DFT results

Calculations on rhombohedral CdZnHf₂O₆ (R3) with MACE-MPA-0 (machine-learned potential) yield a volume of the conventional unit cell (hexagonal axes) of 379.9 Å³ and a number of formula units Z of 3.
Calculations on monoclinic Mg₂Sb₂S₄BrCl (Cm) with vdW-DF-cx yield a volume of the conventional unit cell of 447.7 Å³ and a number of atoms in the cell of 20.
With PBE+U, we obtain for trigonal LiMnInF₆ (P321) a volume of the conventional unit cell of 353.2 Å³ and a number of atoms in the cell of 27.
Calculations on monoclinic ZnCo₂HfO₆ (C2/m) with r²SCAN+U yield a volume of the conventional unit cell of 243.4 Å³ and a number of formula units Z of 2.